A randomly mixed alloy of CuBSSe (space group I4̄2d) was studied in r²SCAN, where its formation energy from the elements equals -0.30 eV per atom.
Sn₃Ba₂O₈ (space group C2/m) was studied in r2SCAN0, where its formation energy from the elements equals -2.27 eV per atom.
Cu₄RhNi (space group P4/mmm) was studied in r²SCAN, where its formation energy from the elements equals 0.06 eV per atom.
AlGa₂AgSr (space group I4̄m2) was studied in r²SCAN, where its formation energy from the elements equals -0.41 eV per atom.
Zr₆P₂N (space group C2/m) was studied in r²SCAN, where its formation energy from the elements equals -1.25 eV per atom.
EuKSiS₄ (space group P2₁) was studied in r²SCAN, where its formation energy from the elements equals -1.48 eV per atom.
Within r²SCAN, Co₄LaB (space group P6/mmm) is found to have a formation energy from the elements of -0.10 eV per atom.
Within HSE06, Al₂Cu₆CoRh₃ (space group Cm) is found to have a formation energy from the elements of -0.35 eV per atom.
Ce₂TlCs₃Te₆ (space group C2/m) was studied in r2SCAN+rVV10, where its formation energy from the elements equals -1.29 eV per atom.
Within r²SCAN, CoY₃₁Ca₁₆O₆₄ (space group R3̄m) is found to have a formation energy from the elements of -3.57 eV per atom.
Pb7O4(BO3)Br3 (space group C2/c) was studied in r2SCAN, corrected for spin-orbit coupling, where its formation energy from the elements equals -1.36 eV per atom.
AuCNS (space group R3m) was studied in r²SCAN, where its formation energy from the elements equals 0.42 eV per atom.
Rb4PbPa3O12 (space group Im-3m) was studied in r²SCAN, where its formation energy from the elements equals -2.76 eV per atom.
Within r²SCAN, Pd₄Ba₃As₄ (space group Pmmm) is found to have a formation energy from the elements of -0.98 eV per atom.
Within LDA, silver aluminum sulfide (space group P4̄m2) (remark: doubtful: it includes the strain energy of another functional's geometry) is found to have a formation energy from the elements of -0.79 eV per atom.
Mo₂WTaN₄ (space group Pmm2) was studied in PBEsol, where its formation energy from the elements equals -0.67 eV per atom.